With r2SCAN, we obtain for Zn2ScGe3 in P3m1, trigonal a density of 5.70 g/cm³, an energy above competing phases of 32 meV/atom, a cohesive energy of 3.39 eV/atom and a states at Fermi level of 0.16 per eV per atom.